[r2SCAN] Ga2Au2AgBa [#164]: minimum Au–Ga interatomic distance = 2.60 Å, minimum Ag–Ga interatomic distance = 2.94 Å, minimum Ba–Au interatomic distance = 3.57 Å
[HSE06] TmAgSn [P63mc], holes: thermopower S with 1e+18 carriers/cm³ at 600 K = -21 μV K⁻¹, thermopower S with 1e+19 carriers/cm³ at 600 K = -21 μV K⁻¹, thermopower S with 1e+20 carriers/cm³ at 600 K = -21 μV K⁻¹, thermopower S with 1e+21 carriers/cm³ at 600 K = 8 μV K⁻¹
[PBE0-1/3] Li4AgNBr2 [#166]: elastic constant C33 = 74.31 GPa, elastic constant C44 = 15.31 GPa, Poisson's ratio from the Hill-averaged bulk and shear moduli = 0.310, longitudinal wave velocity of the polycrystalline aggregate = 4.030 km s⁻¹, polycrystalline transverse sound velocity = 2.114 km s⁻¹, Debye temperature Θ_D from the average sound velocity = 278.3 K
[r2SCAN] Ga2Ni2Ca [#139]: interband part of Im ε(ω) at a photon energy of 0.5 eV = 72, interband part of Im ε(ω) at a photon energy of 0.75 eV = 38, interband part of Im ε(ω) at a photon energy of 1 eV = 25, interband part of Im ε(ω) at a photon energy of 1.25 eV = 22, interband part of Im ε(ω) at a photon energy of 1.5 eV = 18, interband part of Im ε(ω) at a photon energy of 2 eV = 12
[r2SCAN] Re2Tc5Os2Ge [Amm2]: formation enthalpy = -0.06 eV per atom
[r2SCAN+rVV10] orthorhombic LaFeO3(110) covered by trigonal ZrTe2(0001) (remark: this method failed a lab check: work of separation): work of separation = 0.315 J/m²
[r2SCAN] CoMn2Si [#139]: small-sphere absorption in water over the 400–700 nm range = 9.4 μm²/μm³, small-sphere absorption in water over the 700–1350 nm range = 4.2 μm²/μm³
[r2SCAN] Ni2PuGeH [#63]: formation enthalpy = -0.49 eV per atom